DFT results

Formula, Symmetry, Method, Result
AlHf2N MAX phase, -, PET-OMat-S (machine-learned potential), conventional cell volume 126.7 Å³; number of atoms in the cell 8
Mg6SrBa, #38, r2SCAN, unit cell volume (16 atoms) 513.0 Å³
Ti5AlPb2, I4/mcm, r2SCAN, conventional cell volume 593.0 Å³; number of formula units Z 4
LaB2C2, P4/mbm, r2SCAN, unit-cell volume (Z = 2) 116.3 Å³
VTa3Nb2, #166, PBEsol, "cell volume (hexagonal axes, Z = 3) 315.1 Å³"
WHfO5, #107, revPBE, unit cell volume (14 atoms) 278.3 Å³
TaHfN2, #123, SevenNet-0 (machine-learned potential), volume of the unit cell (Z = 1) 44.89 Å³
ScRbTe2, #194, r2SCAN, conventional cell volume 275.0 Å³; number of atoms in the cell 8
MgZr3, Pm-3m, PBEsol+SOC, unit cell volume 86.24 Å³; number of atoms in the cell 4
SnTiMn2O6, #146, rigid-ion Morse (force field), unit cell volume (hexagonal axes) 338.5 Å³; number of atoms in the cell 30
FeCsF3, #123, r2SCAN, volume of the unit cell (Z = 1) 77.40 Å³
GaTl2LiF6, #164, PBEsol, volume of the unit cell (10 atoms) 151.0 Å³; volume per atom 15.10 Å³
Ni2B, #140, PBE, volume of the unit cell (12 atoms) 105.6 Å³
cubic SnNb3, -, revPBE, unit cell volume (8 atoms) 152.4 Å³
Cu2Cd2Ca3As4, #164, PBEsol, unit cell volume (Z = 1) 231.0 Å³
Sc2CaTe4, #97, r2SCAN, cell volume 486.2 Å³; number of formula units Z 2
NaBiZr2O6, R3, PBEsol, unit cell volume (hexagonal axes) 405.0 Å³; number of formula units Z 3
GaCuZr, #194, r2SCAN, conventional cell volume (6 atoms) 98.88 Å³
GeC2Si3N8, #6, PBEsol, conventional cell volume (14 atoms) 130.4 Å³; volume per atom 9.314 Å³
Tl2MgCa, #225, PBEsol, cell volume V (16 atoms) 405.4 Å³; volume per atom 25.34 Å³
KNO2, #14, r2SCAN, cell volume (Z = 4) 281.3 Å³
TaSc2KO6, #99, MACE-MPA-0 (machine-learned potential), volume of the conventional unit cell 133.1 Å³; number of atoms in the cell 10
Hf2ZrSiO8, Cm, PET-OMat-S (machine-learned potential), cell volume V 311.7 Å³; number of formula units Z 2
KMg2V4Si8O24, P2/m, r2SCAN, cell volume 475.4 Å³; number of atoms in the cell 39
Zn3PAs, #187, SevenNet-l3i5 (machine-learned potential), unit cell volume 103.0 Å³; number of atoms in the cell 5
Y8C2BiPb3, #38, PBEsol, unit cell volume 721.5 Å³; number of formula units Z 2
Sr5Ca, P4/mmm, PBEsol+D3(BJ), unit cell volume (6 atoms) 279.2 Å³
Tl2TeCl6, Fm-3m, r2SCAN+rVV10, unit cell volume 1001 Å³; number of formula units Z 4; volume per atom 27.80 Å³
cubic La2O3, -, r2SCAN, volume of the unit cell (Z = 16) 1474 Å³; volume per atom 18.42 Å³
Ag8SiS6, #33, r2SCAN0, cell volume (Z = 4) 1198 Å³
Al4PSbAs2, I-4, GFN1-xTB (tight binding), unit cell volume 357.3 Å³; number of formula units Z 2
Nb2RuO5, #2, r2SCAN, volume of the unit cell (Z = 8) 793.6 Å³; volume per atom 12.40 Å³